r²SCAN run on CaAlZr6N8 in P3m1 finished: cell volume (Z = 1) = 195.4 Å³
r²SCAN run on EuNpN3 in Imma finished: cell volume V = 285.6 Å³, number of formula units Z = 4
r²SCAN run on MnHfF₆ in Fm3̄m, No. 225 finished: unit cell volume (32 atoms) = 553.3 Å³
HSE run on Cd₃Hf₂O₇ in Cmc2₁, No. 36 finished: volume of the unit cell (Z = 4) = 621.1 Å³
r²SCAN run on SnGeSi₂ in Pna2₁, No. 33 finished: unit cell volume = 382.9 Å³, number of formula units Z = 4
r²SCAN run on Zn₂SnSiN₄ in Pmn2₁, No. 31 finished: cell volume V (16 atoms) = 188.1 Å³, volume per atom = 11.76 Å³
rigid-ion Morse (force field) run on BaTiO3 in Amm2 (remark: doubtful) finished: unit cell volume (10 atoms) = 128.3 Å³, volume per atom = 12.83 Å³
SevenNet-0 (machine-learned potential) run on La₂Pd₄Ga₃Si in P4̄m2, No. 115 finished: conventional cell volume (10 atoms) = 197.0 Å³
GGA-PBEsol run on Cu₂SnS₂Se in Cmc2₁, No. 36 finished: unit cell volume = 495.6 Å³, number of atoms in the cell = 24, volume per atom = 20.65 Å³
r2SCAN+rVV10 run on KSrGeCl₅ in C2/c, No. 15 finished: unit cell volume = 990.1 Å³, number of atoms in the cell = 32
HSE run on NaSrLaW₃O₁₂ in I4̄, No. 82 finished: volume of the unit cell = 1038 Å³, number of atoms in the cell = 72, volume per atom = 14.41 Å³
HSE06+D3 run on ThS₂Cl₂ in C2/m, No. 12 finished: unit cell volume = 538.2 Å³, number of formula units Z = 4, volume per atom = 26.91 Å³
MS0 run on IrRuGe₄ in P4/mmm, No. 123 finished: cell volume V (Z = 1) = 100.9 Å³
r²SCAN run on WRh₅ in P6̄2m, No. 189 finished: volume of the unit cell = 83.71 Å³, number of atoms in the cell = 6
SevenNet-0 (machine-learned potential) run on InAlN₂ in Pmc2₁, No. 26 finished: cell volume V = 104.9 Å³, number of formula units Z = 2
PET-OMAD-S (machine-learned potential) run on MoWO₆ in Pma2, No. 28 finished: unit cell volume (16 atoms) = 223.5 Å³
GGA-PBEsol run on Y2PdPtAu2Ag2 in C222 finished: conventional cell volume = 290.2 Å³, number of atoms in the cell = 16, volume per atom = 18.14 Å³
SCAN run on Mo₇W in Im3̄m, No. 229 finished: cell volume V = 248.9 Å³, number of atoms in the cell = 16
GGA-PBE run on Ni in Im-3m finished: cell volume (2 atoms) = 21.95 Å³
r2SCAN+U run on Ba₂NiUO₆ in Fm3̄m, No. 225 finished: volume of the unit cell = 582.4 Å³, number of formula units Z = 4
r²SCAN run on ScHf3Co8 in R3m finished: cell volume V (hexagonal axes) = 489.6 Å³, number of formula units Z = 3
LDA run on LaHBrI in R3m, No. 160 finished: unit cell volume (hexagonal axes, 12 atoms) = 310.5 Å³, volume per atom = 25.88 Å³
HSE run on cubic GeTe in Fm-3m finished: cell volume V = 211.5 Å³, number of formula units Z = 4, volume per atom = 26.44 Å³
PET-OMat-S (machine-learned potential) run on MgZrCd in P4/nmm, No. 129 finished: cell volume V (Z = 2) = 132.3 Å³
r2SCAN+rVV10 run on TlCu(SeO₄)(OH) in P2₁/m, No. 11 finished: cell volume (18 atoms) = 238.3 Å³, volume per atom = 13.24 Å³
r2SCAN+rVV10 run on Co2Ir4GaAl in P4/mmm finished: cell volume V (8 atoms) = 105.5 Å³
GGA-PBE run on GeBi₂S₂Te₂ in R3̄m, No. 166 finished: volume of the unit cell (hexagonal axes, Z = 3) = 580.6 Å³
GGA-PBEsol run on GdMgAsO in P4/nmm, No. 129 finished: cell volume V (8 atoms) = 146.4 Å³
GGA-PBEsol run on HfZr₂Ga₂ in P4/mbm, No. 127 finished: unit cell volume (Z = 2) = 191.3 Å³
MEAM (force field) run on Co₃Cu₄ in Imm2, No. 44 finished: unit cell volume = 163.2 Å³, number of formula units Z = 2
HSE run on Lu₃AlO₆ in P2₁/c, No. 14 finished: unit-cell volume = 230.8 Å³, number of atoms in the cell = 20
r²SCAN run on CrSeCl in Pmmn, No. 59 finished: cell volume (Z = 2) = 135.5 Å³, volume per atom = 22.58 Å³